Calculated properties

CoAl2CrO6 (R3) by PBE+U => volume of the unit cell (hexagonal axes, Z = 3) 273.9 Å³, volume per atom 9.130 Å³
Bi1 O3 Sb1 (#109) by PBE => cell volume 754.0 Å³, number of formula units Z 8
ordered Cd0.5Zn0.5Te (#160) by Stillinger-Weber (force field) => volume of the conventional unit cell (hexagonal axes, 12 atoms) 372.2 Å³
half-Heusler TiNiSn by HSEsol => cell volume V (12 atoms) 198.4 Å³
Co1 Ni1 Pt2 (#12) by r2SCAN => volume of the unit cell (8 atoms) 107.7 Å³
Na1 Sb1 Se2 (#160) by WC => conventional cell volume (hexagonal axes) 309.7 Å³, number of formula units Z 3
C4 Cr2 Si1 Zr1 (#156) by MS-PBEl => volume of the conventional unit cell (8 atoms) 92.60 Å³
Au1 Na2 (#140) by PET-OMAD-S (machine-learned potential) => unit cell volume 295.5 Å³, number of formula units Z 4, volume per atom 24.63 Å³